crystal; symmetry; functional; formation energy relative to the convex hull [meV per atom]; electronic DOS g(E_F) [per eV per atom]; unenhanced Sommerfeld coefficient γ [mJ/(mol K²)]; ρ [g/cm^3]
DyCuAl; P-62m; r2SCAN; 0.0; 0.60; 4.26; 7.45